RbBeInCl4 (#11) | r²SCAN+rVV10 | b-axis hole effective mass: 0.87 m_0 | hole mass 2° off [101]: 2.8 m_0 | hole mass 16° off [10−1]: 30 m_0
K2InMoF6 (Pmmn) | r²SCAN+U | b-axis hole effective mass: 3.1 m_0 | m*h,a: 24 m_0